First-principles data

Task: estimate the HSE06 result for Hf vacancy in amorphous HfO2 (mean over sites) (remark: this method missed its lab check; a learned potential made the glass).
Answer: unrelaxed charge transition level from E_VBM, -3 → -4 in the -3 geometry 3.67 eV and vertical transition level (-3 → -4), depth below the conduction band minimum 1.94 eV

Q: What does r2SCAN give for CuCs2AsO4 [P2_1/m]?
A: The formation energy per atom is -1.57 eV/atom.